Calculations on Co2ZrEr (space group Fm-3m) with GGA-PBEsol (remark: another spin order may be lower) yield a total magnetic moment of 3.70 μB per formula unit. With r2SCAN+rVV10, we obtain for ZrBr (space group R-3m) a total magnetic moment of 0.00 μB per formula unit.